Calculated properties

At the Boltzmann equation in r2SCAN+U level, SrFeTeO6 [C2, #5] shows a coherence fraction κ_C/κ_L at 300 K (r2SCAN+U, BTE) of 3.02 % and an average frequency-normalised phonon broadening at 300 K from r2SCAN+U Boltzmann transport calculations of 1.53 %.

At the Boltzmann equation in r2SCAN+U level, MnSeO3 [Pnma] shows a coherence fraction κ_C/κ_L at 300 K (r2SCAN+U, BTE) of 12.11 % and an average frequency-normalised phonon broadening at 300 K from r2SCAN+U Boltzmann transport calculations of 3.21 %.

According to Boltzmann equation in r2SCAN+U, MgVO3 [Cmcm, #63] has a coherence fraction κ_C/κ_L at 300 K (r2SCAN+U, BTE) of 2.51 % and an average frequency-normalised phonon broadening at 300 K from r2SCAN+U Boltzmann transport calculations of 1.63 %.